DFT results

DFT (r2SCAN) gives hexagonal AuCuZr (P-6m2, no. 187) an interband ε2 (3 eV) of 12 and an interband ε2 (5 eV) of 5.9. r2SCAN+rVV10 predicts that Ga4SnSb2Se (I-42m) (at 600 K) has a frequency below which heat is carried in 100 nm grains (50%) of 50 cm-1 and a frequency below which heat is carried in 100 nm grains (90%) of 100 cm-1.